Calculated properties

r2SCAN+rVV10 run on Na3Pr2NdSe6 [C2/m, #12] finished: energy separation between the two highest valence bands = 0.00 eV
r2SCAN+rVV10 run on TeS [P1, #1] finished: energy separation between the two highest valence bands = 0.47 eV
DFT-r2SCAN run on Sr3GeO5 [I4/mcm, #140] finished: energy separation between the two highest valence bands = 0.00 eV
DFT-r2SCAN run on CsRbK2Sb2O5 [Cm, #8] finished: energy separation between the two highest valence bands = 0.38 eV
DFT-r2SCAN run on KMgCl3·6H2O [C2/c, #15] finished: energy separation between the two highest valence bands = 0.00 eV
r2SCAN+rVV10 run on C4H8Cl2O [C2/c, #15] finished: energy separation between the two highest valence bands = 0.00 eV
DFT-r2SCAN run on KZn2AcF8 [I-4, #82] finished: energy separation between the two highest valence bands = 0.11 eV
r2SCAN+rVV10 run on InAlS2 [C2/m] finished: energy separation between the two highest valence bands = 1.50 eV
r2SCAN+rVV10 run on NaYSn2Br8 [P2/m, #10] finished: energy separation between the two highest valence bands = 0.11 eV
r2SCAN+rVV10 run on CdCN3H6I3 [Cc, #9] finished: energy separation between the two highest valence bands = 0.06 eV
DFT-r2SCAN run on KCe2CuS5 [I4/mcm, #140] finished: energy separation between the two highest valence bands = 0.00 eV
r2SCAN+rVV10 run on BBr3 [P6_3/m, #176] finished: energy separation between the two highest valence bands = 0.00 eV
DFT-r2SCAN run on AgScSnS3 [Pnma] finished: energy separation between the two highest valence bands = 0.03 eV
r2SCAN+rVV10 run on Tl2BaO2 [R-3m, #166] finished: energy separation between the two highest valence bands = 0.83 eV
r2SCAN+rVV10 run on C17H15BF2N2O2 [P-1, #2] finished: energy separation between the two highest valence bands = 0.09 eV
r2SCAN+rVV10 run on CsLuZnS3 [Cmcm, #63] finished: energy separation between the two highest valence bands = 0.03 eV
DFT-r2SCAN run on La2Pd2O5 [P4_2/m, #84] finished: energy separation between the two highest valence bands = 0.00 eV
r2SCAN+rVV10 run on Tl3I2Br [Immm, #71] finished: energy separation between the two highest valence bands = 0.49 eV
DFT-r2SCAN run on GaRhO3 [R-3, #148] finished: energy separation between the two highest valence bands = 0.00 eV
r2SCAN+rVV10 run on C10H18O2 [C2] finished: energy separation between the two highest valence bands = 0.16 eV
r2SCAN+rVV10 run on K2Ge3Te5 [C2/m, #12] finished: energy separation between the two highest valence bands = 0.24 eV
r2SCAN+rVV10 run on CsNaPbS2 [C2/m, #12] finished: energy separation between the two highest valence bands = 0.00 eV
r2SCAN+rVV10 run on CsK2LiCl4 [Cmcm] finished: energy separation between the two highest valence bands = 0.00 eV
r2SCAN+rVV10 run on RbK2LaCl6 [R3, #146] finished: energy separation between the two highest valence bands = 0.00 eV